{"compound": "C3H7NS", "space_group": "P212121", "method": "r2SCAN + SOC", "valence-band spin splitting [meV]": 0.00, "spin splitting of the conduction band [meV]": 1}
{"compound": "C₅Ge₃Si₂", "space_group": "No. 160", "method": "LDA", "average DOS within approximately ±0.2 eV of the Fermi level [states/eV per atom]": 0.169}
{"compound": "MgCu₂SiS₄", "space_group": "No. 31", "system": "(010) slab", "method": "r2SCAN", "surface ionization energy [eV]": 5.3}
{"compound": "Ta₂Ge", "space_group": "No. 62", "method": "r2SCAN", "modulus of rigidity (G) [GPa]": 108, "Young's modulus of elasticity [GPa]": 277}